First-principles data

| Compound | Space group | Case | Theory | Result |
|---|---|---|---|---|
| ReNiBaO₆ | C2, No. 5 | - | r²SCAN+U | hole eff. mass (b direction) 3.6 m0; hole mass mh at 10 degrees from [101̄] 4.2 m0; hole mass mh at 6 degrees from [101] 8.4 m0 |
| ZnRuCo₂N | P4/mmm, No. 123 | - | DFT (r2SCAN) | ratio of absorption cross-section to particle volume for a small sphere suspended in water at wavelengths of 400 to 700 nm 17 μm²/μm³; ratio of absorption cross-section to particle volume for a small sphere suspended in water at wavelengths of 700 to 1350 nm 3.6 μm²/μm³ |
| FeZnO₃ | P1̄, No. 2 | - | r²SCAN+U | elastic modulus c45 -3.5 GPa; elastic modulus c46 0.4 GPa; elastic modulus c56 15.8 GPa |
| PtSn5Se4 | I4/mmm | - | r²SCAN+rVV10 | Fermi-level DOS projected onto Pt 5d orbitals (per eV per Pt atom) 0.21; Fermi-level DOS projected onto Sn 5s orbitals (per eV per Sn atom) 0.10; Fermi-level DOS projected onto Sn 5p orbitals (per eV per Sn atom) 0.18; Fermi-level DOS projected onto Se 4p orbitals (per eV per Se atom) 0.16 |
| ordered TlSn₀.₅Ge₀.₅Cl₃ | Cm, No. 8 | - | r²SCAN with spin–orbit coupling | hole-band spin splitting 28 meV; spin-orbit-induced spin splitting in the conduction band 54 meV; spin-splitting coefficient α for conduction electrons 0.31 eV Å |
| CuNi₂B₂ | P4/mbm, No. 127 | - | DFT (r2SCAN) | reflectivity (450 nm) 49 %; reflectivity (550 nm) 46 %; reflectivity (633 nm) 48 %; reflectivity (650 nm) 49 % |
| (010) gamma-SeO₂ surface | - | terminated by a half layer of O over Se (out of SeO), O (out of SeO), O, a half layer of O and Se, from the bulk band edges | r²SCAN+rVV10 | surface ionization potential (IP) 8.17 eV |
| Zr2TiIr2In3 | Amm2 | - | DFT (r2SCAN) | Ti quadrupolar coupling constant CQ (absolute value) 30.3 MHz; max. NQR freq. (Ti) 6.38 MHz |
| SnBa₃O₅ | I4/mcm, No. 140 | - | DFT (r2SCAN) | first-neighbor distance r(Sn–O) 1.95 angstrom; first-neighbor distance r(Ba–O) 2.59 angstrom |
| ordered Ba₀.₅Sr₀.₅SO₄ | P3̄m1, No. 164 | - | DFT-PBEsol | average high-frequency dielectric constant 2.504; n∞ (orientational average) 1.583; birefringence (ne − no) -0.015 |
| film of BaGe on Si(110) | - | - | DFT (r2SCAN) | interfacial energy per unit area (γ_int) 0.54 J m-2 |
| TiCoSi | P-62m | +2.4% uniaxial strain along [11-20], other dimensions held | DFT (r2SCAN) | average nearest-neighbour interatomic distance 2.410 angstrom; minimum first-shell distance around Si 2.318 angstrom; longest Si–neighbour distance in the first coordination sphere 2.627 angstrom |
| PdNiV₄ | Cmmm, No. 65 | under biaxial strain of -3% in the (001) plane | DFT (r2SCAN) | longest V–neighbour distance in the first coordination sphere 2.786 angstrom; lattice strain perpendicular to the (001) planes 5.309 % |
| SnSrBa | Pnma, No. 62 | - | DFT (r2SCAN) | highest polar longitudinal optical phonon frequency 137 cm⁻¹ |
| LaAu3In4 | P4/mmm | - | HSE12 | N(E) within ~0.4 eV of EF 0.342 states/eV per atom |
| Mg2In5Ga | Cmcm | - | DFT (r2SCAN) | hyperbolic bandwidth 0.00 eV; absorptive part ε2 of the interband dielectric function averaged from 800 to 2500 nm 92 |